Simulation summary

## AlSb (space group Pa-3)
r2SCAN+D4 results
conventional cell volume (16 atoms): 426.9 Å³

## Sc₅RhAg₄ (space group P4/mmm, No. 123)
r2SCAN meta-GGA results
conventional cell volume: 192.0 Å³
number of formula units Z: 1

## PbSi2O6 (space group C2/c)
r2SCAN+rVV10 results
volume of the conventional unit cell (Z = 4): 454.0 Å³
volume per atom: 12.61 Å³

## Ce2SbO2 (space group I4/mmm)
r2SCAN meta-GGA results
unit cell volume (10 atoms): 208.2 Å³
volume per atom: 20.82 Å³

## scandium aluminate (space group I4/mcm, No. 140)
DFT (PBEsol) results
unit cell volume (20 atoms): 186.8 Å³

## Ba₂Sr₃Ni₂Sc₄Si₂O₁₀ (space group I4/mmm, No. 139)
r2SCAN meta-GGA results
cell volume (46 atoms): 709.8 Å³
volume per atom: 15.43 Å³

## neodymium tantalate (space group Pbca, No. 61)
r2SCAN meta-GGA results
volume of the conventional unit cell (Z = 8): 709.9 Å³

## B1 yttrium antimonide
DFT (PBEsol) results
unit cell volume: 229.1 Å³
number of formula units Z: 4

## lanthanum niobate (space group I4₁/amd, No. 141)
r2SCAN+rVV10 results
volume of the unit cell: 392.6 Å³
number of formula units Z: 4
volume per atom: 16.36 Å³

## Sc2GeSb (space group R-3m)
r2SCAN meta-GGA results
unit cell volume (hexagonal axes): 277.7 Å³
number of atoms in the cell: 12

## K₂Sr₃Si₃O₁₀ (space group C2/c, No. 15)
r2SCAN meta-GGA results
unit cell volume (72 atoms): 1041 Å³

## Zr₂SeTe₃ (space group Pm, No. 6)
rVV10 results
unit cell volume: 181.4 Å³
number of atoms in the cell: 6

## Ca₃Sn₂PbSe₆ (space group C2/m, No. 12)
SevenNet-0 (machine-learned potential) results
unit cell volume (Z = 2): 669.6 Å³
volume per atom: 27.90 Å³

## ScHf3Ta2 (space group P-62m)
MACE-MPA-0 (machine-learned potential) results
unit cell volume (6 atoms): 125.5 Å³
volume per atom: 20.91 Å³

## Rb₃Fe₄Ge₁₆ (space group I4/mmm, No. 139)
DFT (PBE) results
cell volume V (46 atoms): 949.0 Å³

## ZnS2 (space group Pa-3)
RPBE results
unit cell volume (12 atoms): 224.8 Å³
volume per atom: 18.73 Å³

## Fe₃Co₃S₈ (space group R3̄m, No. 166)
DFT (PBE) results
volume of the conventional unit cell (hexagonal axes, 42 atoms): 611.3 Å³
volume per atom: 14.56 Å³

## Ru₃Ir₂ZnSi₄ (space group P2₁2₁2₁, No. 19)
r2SCAN meta-GGA results
unit cell volume: 532.4 Å³
number of atoms in the cell: 40

## K4Au4SeS7 (space group Imm2)
DFT (PBEsol) results
unit-cell volume: 786.7 Å³
number of atoms in the cell: 32
volume per atom: 24.58 Å³

## KAlTi₂O₆ (space group C2/c, No. 15)
DFT (PBEsol) results
unit cell volume: 590.0 Å³
number of atoms in the cell: 40

## YMo₂N₃ (space group Immm, No. 71)
r2SCAN meta-GGA results
unit cell volume (Z = 2): 137.8 Å³

## Hf₃ZrO₈ (space group Amm2, No. 38)
DFT (PBEsol) results
unit cell volume: 262.7 Å³
number of formula units Z: 2

## Pt2Nb14N13 (space group P3m1)
r2SCAN meta-GGA results
volume of the unit cell: 335.2 Å³
number of formula units Z: 1

## Y₃FeAl₃Sn₂ (space group P6̄2m, No. 189)
r2SCAN meta-GGA results
unit cell volume (Z = 1): 195.6 Å³

## Y₂SnSe₄ (space group Cmc2₁, No. 36)
r2SCAN+rVV10 results
volume of the unit cell: 771.1 Å³
number of formula units Z: 4

## Cs₄Ni₃IrO₈ (space group C2/m, No. 12)
r2SCAN meta-GGA results
cell volume: 648.0 Å³
number of atoms in the cell: 32

## TiVO₄(NO₃) (space group Pcca, No. 54)
r2SCAN+rVV10 results
unit cell volume: 541.2 Å³
number of atoms in the cell: 40
volume per atom: 13.53 Å³

## Ni6Cu5Al (space group Immm)
EAM (force field) results
conventional cell volume: 278.3 Å³
number of formula units Z: 2

## orthorhombic silver aluminate
r2SCAN meta-GGA results
unit cell volume: 203.7 Å³
number of atoms in the cell: 16

## B2 MnPd
SevenNet-0 (machine-learned potential) results
remark: not the ground state
unit cell volume: 30.60 Å³
number of atoms in the cell: 2

## La₂Au₄AgPb (space group R3̄m, No. 166)
MACE-MPA-0 (machine-learned potential) results
volume of the conventional unit cell (hexagonal axes): 578.8 Å³
number of atoms in the cell: 24

## lutetium oxide (space group R3̄c, No. 167)
DFT (PBE) results
unit cell volume (hexagonal axes): 407.7 Å³
number of atoms in the cell: 30
volume per atom: 13.59 Å³